Computed values

## ZnCaOS (P6₃mc, #186)
r²SCAN results
ΔEf: -2.10 eV/atom

## AgCs₃Se₂ (R-3c, #167)
r2SCAN+rVV10 shifted to the HSE06 gap results
long-wavelength refractive index: 1.95
ε∞: 3.80
RI at 589 nm: 2.05
zero-frequency electronic birefringence Δn(0): 0.179
birefringence at a wavelength of 589 nm: 0.224
Abbe number Vd: 12

## Hf₂Ge (P-62m, #189)
r²SCAN results
remark: metallic, and in good metals electrons carry most of the heat
Pugh's ratio B/G: 1.65
longitudinal sound velocity: 4.55 km/s
transverse sound velocity: 2.63 km/s
average elastic wave velocity vm: 2.92 km/s
Debye characteristic temperature: 324 K
minimum lattice contribution to the thermal conductivity: 0.76 W m⁻¹ K⁻¹

## In₄ScN₅ (I-4m2, #119)
HSE results
calculated smallest direct gap: 1.239 eV
hole effective mass (harmonic mean over directions): 0.657 m_0

## InAg₂ (Cmcm, #63)
HSE results
cell volume per atom: 19.3 Å³/atom

## Ba₂NbO₉P₂F (P2₁, #4)
r²SCAN results
Pugh's ratio B/G: 1.70
longitudinal sound velocity: 4.44 km/s
transverse sound velocity: 2.55 km/s
average elastic wave velocity vm: 2.83 km/s
Debye characteristic temperature: 339 K
minimum lattice contribution to the thermal conductivity: 0.86 W m⁻¹ K⁻¹

## cubic HgF₂(111)/ε-GaSe(0001) heterointerface
r2SCAN+rVV10 with HSE06 band edges results
valence band discontinuity ΔEv (positive if higher in HgF₂): -2.33 eV
conduction band discontinuity ΔEc (positive if higher in HgF₂): -1.63 eV

## InSiPS₂ (P2₁/m, #11)
r2SCAN+rVV10 results
cell volume per atom: 23.3 Å³/atom

## NiAl2 (Fm-3m), (110) surface, no spin
r²SCAN results
surface formation energy: 1.64 J m-2

## Sc4PtIn3 (P4/mmm), (110) surface, 4.6 Å film
GGA-PBEsol results
surface formation energy: 1.13 J m-2

## Pd₄NaAs₃ (Imm2, #44)
r²SCAN results
spectral width of the hyperbolic regime: 0.00 eV
avg. Im ε_inter for λ from 800 to 2500 nm: 35

## Au₂Cu₃Sr (P6/mmm, #191)
r²SCAN results
D(EF) with spin-orbit interaction: 0.40 per eV per atom

## CoFeB (I4/mcm, #140), disordered solid solution
r²SCAN results
mixing enthalpy: -8.3 meV/atom
mixing enthalpy interaction parameter: -0.050 eV per shared site
net spin magnetic moment per atom: 1.24 μB/atom
density ρ: 7.85 g/cm3
volume in excess of the Vegard's law prediction: -0.2 %

## Mn₂YGeSi(100) surface (I4mm, #107), 3.9 Å film
GGA-PBEsol results
surface formation energy: 2.08 J m-2

## ZnNiCo₂N (P4/mmm, #123)
r²SCAN results
D(EF): 0.40 per eV per atom

## NbZrHf₂N₄ (P2/m, #10)
r²SCAN results
D(EF) with spin-orbit interaction: 0.35 per eV per atom
cohesion energy calculated with SO coupling: 7.11 eV/atom